Q: What does r²SCAN+rVV10 give for S4 Se1 Sn5 (space group I4/mmm)?
A: The conventional cell volume (20 atoms) is 494.0 Å³.

Task: estimate the DFT (r2SCAN) result for ilmenite-type LiNbO3 (space group R-3).
Answer: conventional cell volume (hexagonal axes, Z = 6) 332.2 Å³

Q: What does DFT-PBEsol give for Ta (space group Cccm)?
A: The conventional cell volume (12 atoms) is 216.8 Å³ and the volume per atom is 18.06 Å³.

Q: What does PET-OMat-S (machine-learned potential) give for Nb2 P4 Ta1 W1 (space group Pmm2)?
A: The conventional cell volume is 125.5 Å³, the number of formula units Z is 1 and the volume per atom is 15.68 Å³.

Task: estimate the r²SCAN+rVV10 result for S5 Sn1 Te1 Tl2 (space group Cmc21).
Answer: conventional cell volume 954.7 Å³ and number of atoms in the cell 36

Q: What does DFT-PBE give for O3 Sn1 Zn2 (space group C2)?
A: The conventional cell volume is 351.1 Å³ and the number of formula units Z is 4.

Q: What does r²SCAN+rVV10 give for In4 Pr1 Rh1 (space group Pmma)?
A: The conventional cell volume is 273.7 Å³ and the number of formula units Z is 2.

Task: estimate the DFT-PBEsol result for Pb1 Si1 Sn1 Sr2 (space group Pm).
Answer: conventional cell volume (Z = 1) 150.3 Å³

Q: What does DFT (r2SCAN) give for YVO4 (space group I41/amd)?
A: The conventional cell volume (24 atoms) is 319.3 Å³.

Task: estimate the DFT (r2SCAN) result for Hf2 Mg1 N3 (space group Immm).
Answer: conventional cell volume (12 atoms) 134.6 Å³

Task: estimate the DFT (r2SCAN) result for Cu2 Se1 Sn1 Te3 Zn1 (space group Cm).
Answer: conventional cell volume 435.3 Å³, number of formula units Z 2 and volume per atom 27.21 Å³

Task: estimate the HSEsol result for Al4 N3 P1 (space group Pmm2).
Answer: conventional cell volume 97.49 Å³ and number of atoms in the cell 8

Task: estimate the DFT (r2SCAN) result for Al1 La2 Zn2 (space group C2/m).
Answer: conventional cell volume 496.4 Å³ and number of atoms in the cell 20

Task: estimate the rev-vdW-DF2 result for Ge1 O2 Sn1 (space group Cm).
Answer: conventional cell volume 266.0 Å³, number of formula units Z 4 and volume per atom 16.63 Å³

Q: What does hybrid DFT (HSE06) give for Al1 As6 In5 (space group R3)?
A: The conventional cell volume (hexagonal axes, 36 atoms) is 985.3 Å³ and the volume per atom is 27.37 Å³.

Q: What does DFT-PBEsol give for silicon (space group C2/m)?
A: The conventional cell volume is 333.0 Å³ and the number of atoms in the cell is 16.

Q: What does rVV10 give for carbon ditelluride (space group R-3c)?
A: The conventional cell volume (hexagonal axes) is 2402 Å³ and the number of atoms in the cell is 72.

Q: What does r²SCAN+U give for Co3 Ge1 Ni1 O8 (space group R3m)?
A: The conventional cell volume (hexagonal axes) is 383.4 Å³ and the number of formula units Z is 3.

Q: What does DFT-PBEsol give for Cr1 Mn3 S6 (space group R-3)?
A: The conventional cell volume (hexagonal axes) is 448.2 Å³ and the number of atoms in the cell is 30.

Q: What does r²SCAN+U+rVV10 give for Tl2FeCl3F (space group Immm)?
A: The conventional cell volume (14 atoms) is 331.8 Å³.

Q: What does DFT (r2SCAN) give for Ba2 Ga2 Se5 (space group C2/c)?
A: The conventional cell volume (Z = 8) is 2155 Å³.

Q: What does DFT (r2SCAN) give for Cu2 Ge2 Zn1 (space group P-3m1)?
A: The conventional cell volume is 76.75 Å³ and the number of atoms in the cell is 5.

Q: What does SevenNet-0 (machine-learned potential) give for PZT 50/50 (space group Fm-3m)?
A: The conventional cell volume (40 atoms) is 546.2 Å³ and the volume per atom is 13.65 Å³.

Task: estimate the SevenNet-l3i5 (machine-learned potential) result for As1 P4 Sc5 (space group Immm).
Answer: conventional cell volume 383.8 Å³ and number of formula units Z 2

Task: estimate the DFT (r2SCAN) result for Eu1 Hg1 (space group Pm-3m).
Answer: conventional cell volume (2 atoms) 57.46 Å³

Q: What does PET-OMat-S (machine-learned potential) give for As2 Ir2 La1 (space group P4/nmm)?
A: The conventional cell volume is 190.0 Å³ and the number of atoms in the cell is 10.

Task: estimate the HSE06+D3 result for C6 F1 I2 N3 O6 (space group C2).
Answer: conventional cell volume (Z = 2) 614.9 Å³ and volume per atom 17.08 Å³

Task: estimate the DFT (r2SCAN) result for grattarolaite (Fe3PO7) (space group R3m) (remark: not the ground state).
Answer: conventional cell volume (hexagonal axes, Z = 3) 386.8 Å³

Q: What does DFT (r2SCAN) give for NiAl9 (space group P4/mmm)?
A: The conventional cell volume is 150.5 Å³ and the number of atoms in the cell is 10.

Q: What does PET-MAD-S 1.6 (machine-learned potential) give for C1 Hf2 Te1 (space group P63/mmc)?
A: The conventional cell volume (8 atoms) is 139.3 Å³ and the volume per atom is 17.42 Å³.

Q: What does DFT-PBEsol give for Hg1 Mg2 Sc1 (space group I4/mmm)?
A: The conventional cell volume (Z = 4) is 337.1 Å³.

Task: estimate the MACE-MPA-0 (machine-learned potential) result for Ba1 S6 Sr1 Ti2 (space group P-6m2).
Answer: conventional cell volume 229.4 Å³, number of formula units Z 1 and volume per atom 22.94 Å³